Calculated properties

crystal; symmetry; case; theory; remark; net magnetic moment μ [μB per atom]
Fe13Rh3; P4/mmm; -; DFT (r2SCAN); -; 2.4
BaSbF5; Pbcm; -; DFT (r2SCAN); -; 0.0
Hf2TiS6; C2/m; -; rev-vdW-DF2; -; 0.0
LiHfON; #123; -; DFT (r2SCAN); -; 0.0
Rh₈Co(001) slab; #139; film thickness 3.7 Å; DFT (PBEsol); not the ground state; 0.5
Sc4SiBiTe2; R-3m; -; DFT (r2SCAN); -; 0.0
Bi₃Se₂; #166; -; r²SCAN+rVV10; -; 0.0
Ga₃SbO₆F₂; #65; -; optB86b-vdW; -; 0.0
NiSiF₆; #148; -; r²SCAN+U; -; 0.2
WNi₃P₅; #31; -; r²SCAN+rVV10; -; 0.0
LiSr₂AlBi₂H₂; #115; -; hybrid DFT (HSE06); -; 0.0
Gd₃CuSnS₇; #173; -; DFT (r2SCAN); -; 0.6
corundum V₂O₃; -; -3% biaxial strain parallel to (10-10); optB88-vdW+U; -; 0.8
La3RuIn; P63/mmc; -; DFT (r2SCAN); -; 0.0
Co₃PdC; #221; -; rSCAN; -; 1.1
Na₂Al₄O₇; #2; -; DFT (r2SCAN); -; 0.0